## tetragonal Al2SiTe (space group I-42d)
r2SCAN+rVV10 results
relative total energy ΔE in the α-NaFeO2 structure: 219 meV atom⁻¹